DFT results

Ba2PbO2S2 (P21/m); DFT (PBEsol); unit-cell volume: 320.2 Å³; number of formula units Z: 2